| Compound | Space group | Theory | Result |
|---|---|---|---|
| TmRuP | P-62m | DFT (r2SCAN) | unit cell volume (9 atoms) 146.8 Å³ |
| C10H15N3S8 | P1 | SevenNet-0+D3(BJ) (machine-learned potential) | unit cell volume 404.8 Å³; number of formula units Z 1; volume per atom 11.25 Å³ |
| NbNi3 | Pmmn | PET-OMat-S (machine-learned potential) | unit cell volume 98.88 Å³; number of formula units Z 2 |
| InSe3 | P1, No. 1 | r2SCAN+rVV10 | unit cell volume 232.0 Å³; number of atoms in the cell 8 |
| Sc4ZrAg5 | P4/mmm, No. 123 | optB88-vdW | unit cell volume 201.3 Å³; number of atoms in the cell 10; volume per atom 20.13 Å³ |
| Y3Si6N11 | P4bm, No. 100 | DFT (r2SCAN) | unit cell volume (40 atoms) 475.1 Å³; volume per atom 11.88 Å³ |
| Ga4Se3S | P3m1, No. 156 | PBE+D3(BJ) | unit cell volume 190.3 Å³; number of formula units Z 1 |
| Pd3Ag2Zn | Cmmm, No. 65 | DFT (r2SCAN) | unit cell volume (Z = 4) 369.4 Å³; volume per atom 15.39 Å³ |
| SiO2 | C2/m, No. 12 | non-SCC DFTB (tight binding) | unit cell volume 207.6 Å³; number of formula units Z 8; volume per atom 8.651 Å³ |
| CoFe | Imma, No. 74 | MACE-MPA-0 (machine-learned potential) | unit cell volume (Z = 8) 185.1 Å³ |
| Zr3C2N | C2/m, No. 12 | DFT (r2SCAN) | unit cell volume 153.3 Å³; number of atoms in the cell 12; volume per atom 12.77 Å³ |
| CoPdNi | Imm2, No. 44 | MACE-MPA-0 (machine-learned potential) | unit cell volume (6 atoms) 75.83 Å³ |
| wurtzite GaP | P63mc, No. 186 | MACE-MPA-0 (machine-learned potential) | unit cell volume (4 atoms) 83.97 Å³; volume per atom 20.99 Å³ |
| SrAg2Zn2 | I4/mmm, No. 139 | DFT-PBEsol | unit cell volume 209.4 Å³; number of formula units Z 2 |
| SnGeSi6 | P-42m, No. 111 | DFT (r2SCAN) | unit cell volume (8 atoms) 176.5 Å³ |
| Ru3Pt | Pm-3m, No. 221 | DFT-PBE | unit cell volume (4 atoms) 57.08 Å³ |